monoclinic LaV$_{3}$O$_{9}$ (P2$_{1}$/m), O self-interstitial | r2SCAN with HSE06 band edges (remark: further charges may be stable) | photoluminescence linewidth at 300 K for recombination of a valence-band hole with the defect in charge state -2: 0.72 eV
cubic Mg$_{6}$GeO$_{8}$ (Fm$\bar{3}$m), O-site Cl, site 24e at 0.23 0 0 | r2SCAN with HSE06 band edges (remark: further charges may be stable) | photoluminescence linewidth at 300 K for recombination of a valence-band hole with the defect in charge state -1: 0.78 eV
tetragonal Ga$_{2}$TeS$_{2}$ (I4$_{1}$md), S self-interstitial | r2SCAN+rVV10 with HSE06 band edges | photoluminescence linewidth at 300 K for recombination of a valence-band hole with the defect in charge state -2: 0.32 eV
CaMgSe2 (R-3m), Al on Mg's site | r2SCAN with HSE06 band edges | photoluminescence linewidth at 300 K for recombination of a valence-band hole with the defect in charge state 0: 0.38 eV
monoclinic Ga$_{2}$S$_{3}$ (Cc), S on the Ga site, site 4a at 0 0.07 0 | r2SCAN with HSE06 band edges (remark: further charges may be stable) | spectral width of the emission at T = 300 K (e⁻ capture, initial q = 0): 0.43 eV
cubic La$_{2}$O$_{3}$ (Ia$\bar{3}$), La-site Mg, site 8a at 0 0 0 | r2SCAN with HSE06 band edges | spectral width of the emission at T = 300 K (e⁻ capture, initial q = 0): 0.71 eV
monoclinic Sr$_{4}$BiI$_{5}$ (C2/m), Sr-site Fe, site 4i at 0.5 0 0.76 | r2SCAN+rVV10 with HSE06 band edges | photoluminescence linewidth at 300 K for recombination of a valence-band hole with the defect in charge state -1: 0.32 eV
zircon-type HfSiO$_{4}$, Si-site W | DD-RSH-CAM | spectral width of the emission at T = 300 K (e⁻ capture, initial q = +2): 0.90 eV
BaWO4 (P21/c), N on O's site, site 4e at 0.22 0.73 0.55 | r2SCAN with HSE06 band edges | spectral width of the emission at T = 300 K (e⁻ capture, initial q = 0): 0.72 eV
shcherbinaite (V$_{2}$O$_{5}$), O-site S, site 4e at 0.25 0.1 0.49 | r2SCAN+rVV10 with HSE06 band edges (remark: further charges may be stable) | photoluminescence linewidth at 300 K for recombination of a valence-band hole with the defect in charge state +2: 0.63 eV
Ca3In2Si3O12 (Ia-3d), Al on Si's site | r2SCAN with HSE06 band edges (remark: further charges may be stable) | spectral width of the emission at T = 300 K (e⁻ capture, initial q = 0): 0.75 eV
zircon-type LuVO$_{4}$, vacancy on the Lu sublattice | r2SCAN with HSE06 band edges (remark: further charges may be stable) | spectral width of the emission at T = 300 K (e⁻ capture, initial q = -2): 0.53 eV
monoclinic Sr$_{6}$Sc$_{2}$Al$_{4}$O$_{15}$ (C2), Sc-site Mg | r2SCAN with HSE06 band edges | spectral width of the emission at T = 300 K (e⁻ capture, initial q = 0): 0.73 eV
rock-salt MgO, Mg-site Hf | HSE06 | photoluminescence linewidth at 300 K for recombination of a valence-band hole with the defect in charge state +1: 0.77 eV
rhombohedral Li$_{7}$TaO$_{6}$ (R3), Li-site Er, site 3a at 0 0 0 | r2SCAN with HSE06 band edges (remark: further charges may be stable) | photoluminescence linewidth at 300 K for recombination of a valence-band hole with the defect in charge state +1: 0.77 eV
triclinic Y$_{4}$Al$_{4}$O$_{11}$ (P1), vacancy on the O sublattice, site 1a at 0.22 0.84 0.71 | r2SCAN with HSE06 band edges (remark: The perfect crystal gains by a distortion that a defect or a carrier set off in another calculation, so it is probably unstable at 0 K, and these numbers are for the undistorted form) | photoluminescence linewidth at 300 K for recombination of a valence-band hole with the defect in charge state -1: 0.51 eV